r2SCAN meta-GGA gives Hf2GaGe3 in Amm2, no. 38 a hull distance of 0.0 meV atom⁻¹, a crystal binding energy relative to isolated atoms of 5.04 eV/atom, a density of states at the Fermi level of 0.23 per eV per atom, a bare Sommerfeld coefficient of 3.24 mJ/(mol K²), a ρ of 10.12 g/cm3 and a formation energy with SOC of -0.509 eV/atom. PBEsol+DMFT predicts that Y2FeAl6 in Fm-3m, no. 225 (remark: doubtful: differences from other cells or methods may come from unequal k-meshes, smearings or other settings) has an electronic specific heat coefficient of 19.512 mJ/(mol K²). PBEsol+DMFT predicts that TaRuCu2 in I4/mmm has an electronic specific heat coefficient of 4.300 mJ/(mol K²). DFT (PBEsol) predicts that La2S2Se in Immm, no. 71 has a lowest Γ-point phonon frequency excluding acoustic modes (imaginary reported as negative) of 51.20 cm-1, a one-third of the trace of the high-frequency dielectric tensor of 5.899, an average linear CTE at 300 K of 4.857 ppm/K, a thermodynamic Grüneisen parameter γ_th at 300 K of 0.602, an isobaric heat capacity C_p at T = 300 K of 118.60 J/(mol K) and a S_298.15 of 188.00 J/(mol K).